r2SCAN+D3(BJ) run on Pd4SeS7 in P3m1 finished: volume of the unit cell = 212.2 Å³, number of formula units Z = 1, volume per atom = 17.68 Å³
r²SCAN run on Ni4AgGa in Cmmm finished: volume of the conventional unit cell = 144.0 Å³, number of atoms in the cell = 12, volume per atom = 12.00 Å³